Simulation summary

crystal, symmetry, method, result
RbGeVBr6, "P312, No. 149", r2SCAN+U+rVV10, magnetic Curie temperature 12 K; mean-field transition temperature TMF 25 K; Curie–Weiss temperature 25 K; magnon bandwidth 9.8 meV
VSb3(PO4)4, "Pm, No. 6", r2SCAN+U, magnetic Curie temperature 0.64 K; mean-field transition temperature TMF 1.9 K; Curie–Weiss temperature 1.9 K; magnon bandwidth 1.0 meV; magnon stiffness 0.94 meV Å²; exchange stiffness constant Aex 0.00 pJ/m
NbNiZn2, "I4/mmm, No. 139", DFT (r2SCAN), magnetic Curie temperature 188 K; mean-field transition temperature TMF 270 K; Curie–Weiss temperature 270 K; magnon bandwidth 363 meV
CaNbF6, "P-1, No. 2", DFT (r2SCAN), magnetic Curie temperature 0.83 K; mean-field transition temperature TMF 1.2 K; Curie–Weiss temperature 1.2 K; magnon bandwidth 1.1 meV; magnon stiffness 2.3 meV Å²; exchange stiffness constant Aex 0.01 pJ/m
GaVMo3S8, "R3m, No. 160", DFT (r2SCAN), magnetic Curie temperature 132 K; mean-field transition temperature TMF 168 K; Curie–Weiss temperature 168 K; magnon bandwidth 59 meV; magnon stiffness 334 meV Å²; exchange stiffness constant Aex 1.1 pJ/m
Ba3YIr2O9, "P-3m1, No. 164", DFT (r2SCAN), magnetic Curie temperature 329 K; mean-field transition temperature TMF 701 K; Curie–Weiss temperature 701 K; magnon bandwidth 616 meV